First-principles data

We ran r2SCAN meta-GGA on CaThN2 (I41/amd) and found that its magnitude of the Th quadrupole coupling constant is 1002 MHz, its highest-frequency Th NQR line is 301 MHz, its principal EFG component V$_{zz}$ at the N site is -1.48 ×10²¹ V/m², its η$_{Q}$(N) is 0.78, its magnitude of the N quadrupole coupling constant is 0.734 MHz and its highest-frequency N NQR line is 0.694 MHz.

We ran r2SCAN meta-GGA on CeCo4B4-type YRh$_{4}$B$_{4}$ and found that its magnitude of the B quadrupole coupling constant is 0.414 MHz and its highest-frequency B NQR line is 0.216 MHz.

We ran r²SCAN+rVV10 on CsYbGaS$_{3}$ (No. 63) and found that its magnitude of the Ga quadrupole coupling constant is 30.8 MHz and its highest-frequency Ga NQR line is 16.4 MHz.

When BaPd$_{2}$In (No. 59) is calculated with r2SCAN meta-GGA, the magnitude of the Pd quadrupole coupling constant is 148 MHz, the highest-frequency Pd NQR line is 44.1 MHz, the principal EFG component V$_{zz}$ at the In site is 13.9 ×10²¹ V/m², the η$_{Q}$(In) is 0.27, the magnitude of the In quadrupole coupling constant is 259 MHz and the highest-frequency In NQR line is 42.9 MHz.